{"formula": "Cd5SnS4Se2", "sg": "P-3m1", "xc": "DFT-PBEsol", "unit-cell volume (12 atoms) [Å³]": 253.7, "volume per atom [Å³]": 21.14}
{"formula": "orthorhombic GaSe2", "sg": "Pnnm, No. 58", "xc": "vdW-DF-cx", "unit-cell volume (Z = 4) [Å³]": 298.6}
{"formula": "hexagonal YTeF", "sg": "P63/mmc, No. 194", "xc": "DFT-PBEsol", "unit-cell volume [Å³]": 285.7, "number of formula units Z": 4, "volume per atom [Å³]": 23.81}
{"formula": "orthorhombic WCrSi4", "sg": "F222, No. 22", "xc": "DFT-r2SCAN", "unit-cell volume [Å³]": 301.9, "number of formula units Z": 4}